DFT results

With r²SCAN, we obtain for FeRhIr2 (#12) a distance to the convex hull of 19 meV atom⁻¹, an energy of cohesion of 6.20 eV per atom, a DOS at the Fermi level of 0.78 per eV per atom, a band-structure Sommerfeld coefficient γ_band of 7.32 mJ/(mol K²), a ρ of 16.49 g cm⁻³ and a formation energy E_f calculated with spin–orbit coupling (SOC) of -0.115 eV per atom. With r²SCAN, we obtain for PuPtGeH (P-6m2) a distance to the convex hull of 37 meV atom⁻¹, an energy of cohesion of 4.55 eV per atom, a DOS at the Fermi level of 0.74 per eV per atom, a band-structure Sommerfeld coefficient γ_band of 6.96 mJ/(mol K²), a ρ of 13.33 g cm⁻³ and a formation energy E_f calculated with spin–orbit coupling (SOC) of -0.759 eV per atom. With r²SCAN, we obtain for ScTi2SnN (#123) a distance to the convex hull of 103 meV atom⁻¹, an energy of cohesion of 5.35 eV per atom, a DOS at the Fermi level of 0.77 per eV per atom, a band-structure Sommerfeld coefficient γ_band of 9.05 mJ/(mol K²), a ρ of 5.77 g cm⁻³ and a formation energy E_f calculated with spin–orbit coupling (SOC) of -1.066 eV per atom. With r²SCAN, we obtain for Zr2Rh5Ga (#55) a distance to the convex hull of 0.0 meV atom⁻¹, an energy of cohesion of 6.08 eV per atom, a DOS at the Fermi level of 0.55 per eV per atom, a band-structure Sommerfeld coefficient γ_band of 10.48 mJ/(mol K²) and a ρ of 10.43 g cm⁻³. Calculations on FeIrAl2 (#225) with r²SCAN yield a distance to the convex hull of 40 meV atom⁻¹, an energy of cohesion of 5.38 eV per atom, a DOS at the Fermi level of 0.57 per eV per atom, a band-structure Sommerfeld coefficient γ_band of 5.40 mJ/(mol K²), a ρ of 9.87 g cm⁻³ and a formation energy E_f calculated with spin–orbit coupling (SOC) of -0.630 eV per atom. In experiments on Mg6Cu16Si7 (Fm-3m), the density is 5.57 g/cm³ (Th6Mn23 type). Calculations on Mg6Cu16Si7 (Fm-3m) with r²SCAN yield a distance to the convex hull of 0.0 meV atom⁻¹, an energy of cohesion of 3.82 eV per atom, a DOS at the Fermi level of 0.19 per eV per atom, a band-structure Sommerfeld coefficient γ_band of 13.3 mJ/(mol K²) and a ρ of 5.81 g cm⁻³. With r²SCAN, we obtain for YScS (P3m1) a distance to the convex hull of 79 meV atom⁻¹, an energy of cohesion of 5.13 eV per atom, a DOS at the Fermi level of 0.53 per eV per atom, a band-structure Sommerfeld coefficient γ_band of 3.72 mJ/(mol K²) and a ρ of 3.92 g cm⁻³. Calculations on Ba2Mg3Pt2 (#12) with r²SCAN yield a distance to the convex hull of 43 meV atom⁻¹, an energy of cohesion of 3.57 eV per atom, a DOS at the Fermi level of 0.45 per eV per atom, a band-structure Sommerfeld coefficient γ_band of 7.42 mJ/(mol K²), a ρ of 6.58 g cm⁻³ and a formation energy E_f calculated with spin–orbit coupling (SOC) of -0.606 eV per atom. Calculations on LaMgPtAu (#160) with r²SCAN yield a distance to the convex hull of 15 meV atom⁻¹, an energy of cohesion of 4.62 eV per atom, a DOS at the Fermi level of 0.42 per eV per atom, a band-structure Sommerfeld coefficient γ_band of 3.96 mJ/(mol K²), a ρ of 10.28 g cm⁻³ and a formation energy E_f calculated with spin–orbit coupling (SOC) of -0.924 eV per atom. Calculations on SrCaMnRuO6 (#4) with r²SCAN+U yield a distance to the convex hull of 19 meV atom⁻¹, a DOS at the Fermi level of 0.09 per eV per atom, a band-structure Sommerfeld coefficient γ_band of 2.2 mJ/(mol K²) and a ρ of 5.44 g cm⁻³. Calculations on BaIrCuGa2 (#123) with r²SCAN yield a distance to the convex hull of 75 meV atom⁻¹, an energy of cohesion of 4.17 eV per atom, a DOS at the Fermi level of 0.30 per eV per atom, a band-structure Sommerfeld coefficient γ_band of 3.50 mJ/(mol K²), a ρ of 7.77 g cm⁻³ and a formation energy E_f calculated with spin–orbit coupling (SOC) of -0.420 eV per atom. Calculations on ScZn3 (#62) with r²SCAN yield a distance to the convex hull of 0.0 meV atom⁻¹, an energy of cohesion of 2.47 eV per atom, a DOS at the Fermi level of 0.43 per eV per atom, a band-structure Sommerfeld coefficient γ_band of 4.04 mJ/(mol K²) and a ρ of 6.18 g cm⁻³. With r²SCAN, we obtain for Y2Rh5CuB2 (#127) a distance to the convex hull of 59 meV atom⁻¹, an energy of cohesion of 5.86 eV per atom, a DOS at the Fermi level of 0.47 per eV per atom, a band-structure Sommerfeld coefficient γ_band of 11.2 mJ/(mol K²) and a ρ of 9.23 g cm⁻³. With r²SCAN, we obtain for Mn2Pd8Sn (#12) a distance to the convex hull of 19 meV atom⁻¹, an energy of cohesion of 4.28 eV per atom, a DOS at the Fermi level of 0.34 per eV per atom, a band-structure Sommerfeld coefficient γ_band of 8.8 mJ/(mol K²), a ρ of 10.65 g cm⁻³ and a formation energy E_f calculated with spin–orbit coupling (SOC) of -0.415 eV per atom. Calculations on Pd5AgZn4 (#123) with r²SCAN yield a distance to the convex hull of 1 meV atom⁻¹, an energy of cohesion of 3.44 eV per atom, a DOS at the Fermi level of 0.22 per eV per atom, a band-structure Sommerfeld coefficient γ_band of 5.3 mJ/(mol K²) and a ρ of 10.44 g cm⁻³. With r²SCAN+rVV10, we obtain for La4Bi2PN2 (#12) a distance to the convex hull of 105 meV atom⁻¹, an energy of cohesion of 5.29 eV per atom, a DOS at the Fermi level of 0.26 per eV per atom, a band-structure Sommerfeld coefficient γ_band of 5.58 mJ/(mol K²), a ρ of 6.40 g cm⁻³ and a formation energy E_f calculated with spin–orbit coupling (SOC) of -1.399 eV per atom.